{"formula": "tetragonal LiAgF4", "sg": "I-4", "xc": "HSEsol", "calculated least direct gap [eV]": 4.42, "calculated band gap with spin-orbit coupling [eV]": 4.36, "density [g/cm³]": 3.48, "energy above competing phases [meV/atom]": 52}
{"formula": "Ba2SrSnS4", "sg": "Imma", "xc": "HSE06", "calculated least direct gap [eV]": 2.64, "calculated band gap with spin-orbit coupling [eV]": 2.34, "calculated least direct gap with spin-orbit coupling [eV]": 2.61}
{"formula": "trigonal NaTlNpBr6", "sg": "P-31c", "xc": "HSE06", "calculated least direct gap [eV]": 2.42}
{"formula": "monoclinic Cs2RbLaBr6", "sg": "P2_1/c", "xc": "r2SCAN+rVV10", "calculated least direct gap [eV]": 4.69}
{"formula": "Na3LaPu2S6", "sg": "C2/m", "xc": "HSE06", "calculated least direct gap [eV]": 2.47}
{"formula": "triclinic MgVO3", "sg": "P-1", "xc": "r2SCAN+U", "calculated least direct gap [eV]": 1.42}
{"formula": "orthorhombic Sr2MnGaO5", "sg": "Fmmm", "xc": "HSE06", "calculated least direct gap [eV]": 3.02}
{"formula": "tetragonal CaFeSn2O6", "sg": "P4_2/nmc", "xc": "HSE06", "calculated least direct gap [eV]": 1.57, "calculated band gap with spin-orbit coupling [eV]": 1.44}
{"formula": "orthorhombic Sr2PbS3", "sg": "Immm", "xc": "HSE06", "calculated least direct gap [eV]": 2.94, "calculated band gap with spin-orbit coupling [eV]": 2.33, "calculated least direct gap with spin-orbit coupling [eV]": 2.33}
{"formula": "trigonal Hg3SnTe2F6", "sg": "P-3m1", "xc": "HSE06", "calculated least direct gap [eV]": 3.55, "calculated band gap with spin-orbit coupling [eV]": 3.20, "calculated least direct gap with spin-orbit coupling [eV]": 3.40}
{"formula": "tetragonal Li2PbSiO4", "sg": "I-42m", "xc": "HSE06", "calculated least direct gap [eV]": 4.56}
{"formula": "scheelite-type barium tungstate", "sg": "I4_1/a", "xc": "revPBE", "calculated least direct gap [eV]": 4.76}